DFT results

We ran r²SCAN+U on clinopyroxene FeLiO<sub>6</sub>Si<sub>2</sub> (C2/c, no. 15) and found that its lithium electric field gradient (V<sub>zz</sub>) is -0.095 ×10²¹ V/m², its EFG asymmetry parameter η at the Li site is 0.06, its Li quadrupolar coupling constant C<sub>Q</sub> (absolute value) is 0.092 MHz, its highest nuclear quadrupole resonance frequency of lithium is 0.046 MHz, its iron electric field gradient (V<sub>zz</sub>) is -1.38 ×10²¹ V/m² and its EFG asymmetry parameter η at the Fe site is 0.00. When Cs5CuP2 (P63/mmc) is calculated with r²SCAN+rVV10, the copper electric field gradient (V<sub>zz</sub>) is -10.4 ×10²¹ V/m², the EFG asymmetry parameter η at the Cu site is 0.00, the Cu quadrupolar coupling constant C<sub>Q</sub> (absolute value) is 55.4 MHz, the highest nuclear quadrupole resonance frequency of copper is 27.7 MHz, the phosphorus electric field gradient (V<sub>zz</sub>) is -0.28 ×10²¹ V/m² and the EFG asymmetry parameter η at the P site is 0.00.